Simulation summary

formula; symmetry; case; theory; remark; result
Mg2AlBiO6; #146; +1.6% biaxial (0001) strain at constant perpendicular cell length; HSE06+BSE; -; "binding energy E_bind of the lowest momentum-direct exciton 0.520 eV; refractive index at 589 nm including excitonic effects 2.271"
ordered Mg0.4Zn0.6O; #5; -; r²SCAN; -; Θ_D (elastic) 459.3 K
Nb3B3C; #63; -; r²SCAN; -; ρλ figure of merit along the worst transport axis 41.0 ×10⁻¹⁶ Ω m²
SrSnP; #129; -; r2SCAN + SOC; The undoped crystal's own electrons and holes change the coefficient by 10 μV/K or more up to 10²¹ per cm³ at 300 K, up to 10²¹ at 600 K and up to 10²¹ at 900 K, and the second set's often at heavier doping and lower temperature too. Those values, of which some even have their sign reversed, hang on the overlap, and on giving electrons and holes the same relaxation time. r2SCAN can close a real gap. HSE06 gives these bands no gap; "ratio of a-axis electrical conductivity to relaxation time at room temperature without doping 470 ×10¹⁸ per Ω m s; ratio of a-axis electrical conductivity to relaxation time at 600 K without doping 470 ×10¹⁸ per Ω m s; ratio of a-axis electrical conductivity to relaxation time at 900 K without doping 470 ×10¹⁸ per Ω m s; intrinsic σ/τ along c at room temperature 70 ×10¹⁸ per Ω m s; intrinsic σ/τ along c at 600 K 69 ×10¹⁸ per Ω m s; intrinsic σ/τ along c at 900 K 68 ×10¹⁸ per Ω m s"